Computed values

crystal & symmetry & method & result \\
\hline
ScSn3 & Pm-3m & r2SCAN meta-GGA & unit-cell volume (4 atoms) 97.24 Å³; volume per atom 24.31 Å³ \\
BiSb & P2_1/m & DFT (PBE) & unit-cell volume (4 atoms) 138.3 Å³ \\
Mg5Rh4Ga2 & P-1 & PET-OMat-S (machine-learned potential) & unit-cell volume 181.7 Å³; number of atoms in the cell 11 \\
K2PdC2 & P-3m1 & DFT (PBE) & unit-cell volume (Z = 1) 124.1 Å³ \\